At the SevenNet-l3i5 (machine-learned potential) level, orthorhombic SiO2 (010) in Pna21 (14.3 Å film) shows a specific surface energy of 1.9 J m⁻². In experiments on SiO2 (phase not stated), the mean surface energy is 0.287 J/m².

According to PET-MAD-S 1.6 (machine-learned potential), orthorhombic Ta2CN (100) in Imm2 (7.4 Å film) has a specific surface energy of 3.3 J m⁻².

According to DFT-r2SCAN, cubic NaNi2Ga (100) in Fm-3m (another cut) has a specific surface energy of 1.1 J m⁻².

At the r2SCAN+D4 level, orthorhombic ZnSbO2Cl (010) in Cmcm shows a specific surface energy of 0.1 J m⁻².

At the DFT-r2SCAN level, orthorhombic BaLaNi2C4 (100) in Amm2 (another cut, no spin) shows a specific surface energy of 1.1 J m⁻².

According to DFT-r2SCAN, the (001) surface of Mg10Pd9Au2 in I4/mmm has a specific surface energy of 1.0 J m⁻².

At the DFT-r2SCAN level, hexagonal Zr5CuSb3 (11-20) in P63/mcm shows a specific surface energy of 1.5 J m⁻².

At the r2SCAN+rVV10 level, half-Heusler YPdSb (210) shows a specific surface energy of 1.5 J m⁻².

According to DFT-r2SCAN, cubic CaPtSi (211) in P213 has a specific surface energy of 1.3 J m⁻².

At the PET-OMAD-S (machine-learned potential) level, hexagonal CuBi (11-20) in P63/mmc (6.5 Å film) shows a specific surface energy of 0.7 J m⁻².

According to DFT-PBE, L10 CuAu (110) has a specific surface energy of 1.1 J m⁻².

According to RPBE, cubic Au (001) in Fm-3m (8.2 Å film) (remark: doubtful: it includes the strain energy of another functional's geometry) has a specific surface energy of 0.6 J m⁻². Experimentally, Au (Fm-3m) has a mean surface energy of 1.35 J/m².

At the DFT (LDA) level, the (110) surface of HfSnS4 in Imma (10.4 Å film) (remark: doubtful: it includes the strain energy of another functional's geometry) shows a specific surface energy of 0.6 J m⁻².

At the DFT-r2SCAN level, orthorhombic LaPd2Si (211) in Pnma shows a specific surface energy of 1.1 J m⁻².

At the PET-OMat-S (machine-learned potential) level, the (100) surface of TiVGe2Si2 in C2 (6.2 Å film) shows a specific surface energy of 1.6 J m⁻².

According to DFT-r2SCAN, hexagonal CaAcNi4 (10-10) in P63mc (no spin) has a specific surface energy of 0.8 J m⁻².